{"formula": "CdI2-type MgI2", "sg": "P-3m1", "xc": "MPB, on r2SCAN with the gap of HSE06", "least pitch of two waveguides at 1310 nm [nm]": 1898}